According to r2SCAN+rVV10, SnTe(100) deposited on MgH2(100) has an ideal work of separation of 0.45 J/m^2, a minimum distance across the interface d_min of 2.14 Å and an interface dipole of -0.02 eV.

According to r2SCAN+rVV10, Cmcm BaPdS2(110) on P42/nmc ZrO2(101) has an ideal work of separation of 0.649 J/m^2, a minimum distance across the interface d_min of 2.63 Å and an interface dipole of -1.21 eV.

According to r2SCAN+rVV10, Mo2C(101) deposited on Pd(110) has an ideal work of separation of 4.70 J/m^2, a minimum distance across the interface d_min of 2.11 Å and a work function of Mo2C minus that of Pd of -0.80 eV.

According to r2SCAN+rVV10, CaTiO3(010) deposited on LiBr(100) has an ideal work of separation of 1.05 J/m^2, a minimum distance across the interface d_min of 1.96 Å and an interface dipole of -2.67 eV.

According to r2SCAN+rVV10, Si(110) deposited on RbPrSe2(10-14) has an ideal work of separation of 0.715 J/m^2, a minimum distance across the interface d_min of 2.36 Å and an interface dipole of 1.50 eV.

At the r2SCAN+rVV10 level, Li(110) on TiB(101) shows an ideal work of separation of 2.54 J/m^2, a work of adhesion (lesser of the work of separation and twice the metal surface energy) of 1.10 J/m^2, an equilibrium wetting angle θ_eq of 0 ° and an interface distance d_int of 1.35 Å.

At the r2SCAN+rVV10 level, CuAl(001) deposited on Ti(0001) shows an ideal work of separation of 3.66 J/m^2, a minimum distance across the interface d_min of 2.55 Å and a work function of CuAl minus that of Ti of -0.70 eV.

According to r2SCAN+rVV10, Ag3PS4(010) deposited on CaCN2(11-20) has an ideal work of separation of 0.48 J/m^2, a minimum distance across the interface d_min of 2.22 Å and an interface dipole of 1.91 eV.

According to r2SCAN+rVV10, Pt(100) deposited on CoSi2(110), fit 3 has an ideal work of separation of 4.91 J/m^2, a minimum distance across the interface d_min of 2.26 Å and a work function of Pt minus that of CoSi2 of 0.828 eV.

At the r2SCAN+rVV10 level, CdAs2O6(10-12) deposited on Ba2ZrS4(001) shows an ideal work of separation of 1.24 J/m^2, a minimum distance across the interface d_min of 2.25 Å and an interface dipole of 2.50 eV.

According to r2SCAN+rVV10, TiSi(110) deposited on Ru2B3(10-10) has an ideal work of separation of 3.47 J/m^2, a minimum distance across the interface d_min of 2.01 Å and a work function of TiSi minus that of Ru2B3 of -0.964 eV.

At the r2SCAN+rVV10 level, CaS(100) deposited on Al4C3(0001) shows an ideal work of separation of 0.607 J/m^2, a minimum distance across the interface d_min of 2.51 Å and an interface dipole of -0.522 eV.